Formula	Symmetry	System	Functional	Remark	Result
Ti₄CuSnN₂	#187	-	r2SCAN meta-GGA	-	DOS(EF) (with SOC) 0.35 per eV per atom
YPd₄In₃	#123	-	r2SCAN meta-GGA	-	density of states at the Fermi energy 0.41 per eV per atom
Al₂(CN₂)₃	#167	Mg-for-Al substitution, chemical potentials set by the host's decomposition products	r2SCAN with HSE06 band edges	further charges may be stable	energy of defect formation with the Fermi level at the gap centre 0.47 eV
HfZrV₆N₈	#69	-	GFN1-xTB (tight binding)	-	wavenumber of the lowest-lying optical phonon at the Brillouin zone centre (negative if imaginary) -130.8 cm^-1
La₃Pd₄Ag₂	#12	-	r2SCAN meta-GGA	-	elastic stiffness constant C46 2.2 GPa
Sr₂Ca₂Pt₃	#166	-	r2SCAN meta-GGA	-	incompressibility 49 GPa
Zr₈Pt₂AgAu	#139	(100)-plane biaxial strain: -2.4%	r2SCAN meta-GGA	-	wavenumber of the lowest-lying optical phonon at the Brillouin zone centre (negative if imaginary) 28.06 cm^-1
PdCu2Ga2	C2/m	-	r2SCAN meta-GGA	-	absorptive part of the interband relative permittivity at 0.5 eV 44; absorptive part of the interband relative permittivity at 0.75 eV 34; absorptive part of the interband relative permittivity at 1 eV 28; absorptive part of the interband relative permittivity at 1.25 eV 24; absorptive part of the interband relative permittivity at 1.5 eV 20; absorptive part of the interband relative permittivity at 2 eV 15
Tl3MnPu2Se6	C2/m	-	r2SCAN+rVV10	-	closest Mn–Se contact distance 2.74 angstrom; closest Pu–Se contact distance 2.86 angstrom; closest Tl–Se contact distance 3.26 angstrom
CdSn2Se2Te	P3m1	-1.5% biaxial strain in the (0001) plane	DFT (PBEsol)	-	mean atomic volume 26.2 A^3/atom
AgZnGaF₆	#163	-	r2SCAN meta-GGA	-	average electron effective mass 0.50 m₀
Ga₂GeO₄	#40	-	r2SCAN shifted to the HSE06 gap	-	direct absorption onset at α = 1 μm⁻¹ 4.73 eV; calculated absorption onset energy minus bandgap 0.08 eV; direct absorption onset at α = 10 μm⁻¹ 4.80 eV; direct optical absorption coefficient α at λ = 589 nm 0.00 per μm; photovoltaic efficiency limit of a 0.5 μm film from direct optical transitions 0.0 %
HfRh₄Cu₂Si	#123	-	WC	-	electronic density of states near the Fermi level (within about 0.2 eV) 0.571 states/eV per atom
Y₂FeRh₂Ir₂B₄	#69	-	r2SCAN meta-GGA	-	mean imaginary dielectric constant ε₂ due to interband transitions at wavelengths of 800 to 2500 nm 26
BaGa₂(P₂O₇)₂	#2	-	r2SCAN meta-GGA	-	energy above hull (E_hull) 0.0 meV/atom; atomisation energy per atom 5.42 eV per atom; ρ 3.78 g/cm³
La₄Cu₃Si	#25	-	r2SCAN meta-GGA	-	density of states at the Fermi energy 0.84 per eV per atom
CuGaSnSe₄	#82	300 K	r2SCAN+rVV10	-	frequency at 50% cumulative lattice thermal conductivity for 100 nm grains 43 cm^-1; frequency at 90% cumulative lattice thermal conductivity for 100 nm grains 73 cm^-1
Ca₈Ag₂Al	#12	-	r2SCAN meta-GGA	-	real relative permittivity (n² − k²) at 633 nm -9.2; imaginary dielectric function ε2(633 nm) 9.2
RbPuGeSe4	P-1	-	r2SCAN+rVV10	-	energy above hull (E_hull) 0.0 meV/atom; atomisation energy per atom 4.00 eV per atom; ρ 5.73 g/cm³; energy of formation including the spin-orbit interaction -1.207 eV per atom
K₃Ag₃AsP	#160	-	r2SCAN+D4	-	ΔEf -0.39 eV per atom
monoclinic double perovskite Sr₂SmNbO₆	-	-	r2SCAN meta-GGA	-	average electron effective mass 0.94 m₀
BeCdGe₂P₄(100) surface	#82	terminated by a half-occupied layer of P, with P beneath	r2SCAN meta-GGA	-	surface formation energy 0.74 J/m²
Sr₃Bi₂	#148	600 K	r2SCAN+rVV10	-	median mean free path Λ of thermal energy carriers 13 nm; v_median of heat-carrying phonons 1.6 km/s; median relaxation time τ of the heat carriers 6.9 ps
Ni₈Al₂Sb	#12	-	r2SCAN meta-GGA	-	absorptive part of the interband relative permittivity at 3 eV 8.7; absorptive part of the interband relative permittivity at 5 eV 9.6
W2CuGa4Al	P-4m2	gap: HSE06, wavelength: 365, period: 100, width: 30, height: 150	Meep, on r2SCAN	-	wire-grid polarizer extinction ratio at 365 nm 56.4 dB; wire-grid transmittance T at λ = 365 nm 58 %
ZnSnF₆	#148	-	r2SCAN shifted to the HSE06 gap	-	direct absorption onset at α = 1 μm⁻¹ 7.01 eV; calculated absorption onset energy minus bandgap 0.65 eV; direct absorption onset at α = 10 μm⁻¹ 7.75 eV; direct optical absorption coefficient α at λ = 589 nm 0.00 per μm; photovoltaic efficiency limit of a 0.5 μm film from direct optical transitions 0.0 %
LaLuO₃	#62	-	r2SCAN meta-GGA	-	mean atomic volume 14.7 A^3/atom
Mg3Al11	Immm	-	r2SCAN meta-GGA	-	real relative permittivity (n² − k²) at 633 nm -41; imaginary dielectric function ε2(633 nm) 33
MgGaF₅	#20	Ga antisite on the Mg site	DD-RSH-CAM	-	(-/+) charge transition level above the VBM 10.28 eV; (-/+) charge transition level below the CBM 2.57 eV
Cs₂KRuO₄	#82	-	r2SCAN shifted to the HSE06 gap	-	n∞ 1.87; high-frequency dielectric constant 3.51; refractive index n (λ = 589 nm) 1.99; Δn (long-wavelength limit) 0.117; refractive-index anisotropy at 589 nm 0.173; direct absorption onset at α = 1 μm⁻¹ 2.44 eV
MgCuInTe₃(010) surface	#8	slab thickness = 8.9 Å	r2SCAN meta-GGA	-	surface EA 3.66 eV
Rb₂MoBr₂F₄	#139	-	r2SCAN with spin–orbit coupling	-	spin-only magnetisation 0.10 T